[optB86b-vdW] TiCuSe2 (space group #6): unit-cell volume = 153.5 Å³, number of formula units Z = 2
[DFT (r2SCAN)] Au8Ag3Sr3 (space group #71): cell volume (Z = 2) = 627.5 Å³
[MACE-MPA-0 (machine-learned potential)] In2Sn2BiSb (space group Pm): volume of the unit cell = 183.8 Å³, number of formula units Z = 1, volume per atom = 30.63 Å³
[DFT (PBEsol)] Pt5Fe3 (space group #6): unit cell volume = 111.5 Å³, number of atoms in the cell = 8
[DFT (r2SCAN)] RaSiO3 (space group R-3m): unit cell volume (hexagonal axes, 45 atoms) = 565.2 Å³, volume per atom = 12.56 Å³
[DFT (r2SCAN)] ScCoH6 (space group Fm-3m): conventional cell volume = 315.5 Å³, number of formula units Z = 4, volume per atom = 9.860 Å³
[DFT (PBEsol)] HfAl2MgO6 (space group #123): cell volume V = 94.38 Å³, number of formula units Z = 1
[DFT (PBEsol)] Ca2IrH6 (space group Fm-3m): unit cell volume (Z = 4) = 367.6 Å³
[DFT-LDA] ZrMoS4 (space group P-6m2): cell volume = 112.7 Å³, number of formula units Z = 1
[N12] SnSi6C2Ge5 (space group #160): unit cell volume (hexagonal axes) = 774.0 Å³, number of formula units Z = 3, volume per atom = 18.43 Å³
[DFT-LDA] B1 scandium mononitride: unit cell volume (8 atoms) = 87.22 Å³
[MACE-MPA-0 (machine-learned potential)] Sn2Ni (space group #140): cell volume (12 atoms) = 232.8 Å³
[DFT (r2SCAN)] PbK2Sb2 (space group #72): volume of the unit cell (Z = 4) = 839.2 Å³, volume per atom = 41.96 Å³
[AM05] Bi3Na (space group #194): volume of the unit cell = 241.5 Å³, number of atoms in the cell = 8
[PBE+D3(BJ)] SnVS3Se (space group #156): cell volume V (6 atoms) = 123.3 Å³
[MACE-MPA-0 (machine-learned potential)] Ba2ScAuO4 (space group P4/mmm): cell volume V (8 atoms) = 145.0 Å³, volume per atom = 18.13 Å³